Li2TcGaH6 (Cm, no. 8) was studied in HSE06, where its calculated direct gap E_g^dir equals 3.74 eV and its calculated E_g (with SOC) equals 3.07 eV.
Ta3Cr8Ga (P3m1, no. 156) was studied in r2SCAN, where its ε_2^inter(3 eV) equals 25 and its ε_2^inter(5 eV) equals 12.
BaLaZnRuO6 (I-4) was studied in r2SCAN shifted to the HSE06 gap, where its calculated blueshift of the absorption onset from the bandgap equals 0.18 eV, its energy at which direct absorption first reaches 10 per micrometre equals 3.02 eV, its direct-transition absorption coefficient α(589 nm) equals 0.00 per μm and its ideal solar conversion efficiency of a 0.5 micron thick PV cell without phonon-assisted absorption equals 6.9 %.
Within r2SCAN+U, BiNiTaO6 (P42nm, no. 102) is found to have a B_0 of 176 GPa.
Within r2SCAN, BaSr2Ga2Si2 (Immm, no. 71) is found to have a Re ε_r at 633 nm wavelength of 11 and an absorptive part ε_2 of the complex permittivity for 633 nm light of 12.
Fe2Co (I4/mmm, no. 139) was studied in r2SCAN+SOC, where its spin magnetization equals 2.50 T. In the lab, Fe2Co (phase not stated) shows a saturation magnetisation of 2.43 T (298 K, saturation induction, approximate composition).
Within r2SCAN+rVV10, AcSbS3 (P21/m, no. 11) is found to have a conduction-band effective mass at 9° from the a axis of 0.20 m₀, an electron effective mass m_e* along the b direction of 0.53 m₀ and an electron effective mass at 9° from the normal to the ab plane of 1.6 m₀.
GdOCl (P4/nmm) was studied in r2SCAN, where its Gd–O nearest-neighbor distance equals 2.28 Å and its Gd–Cl nearest-neighbor distance equals 3.09 Å.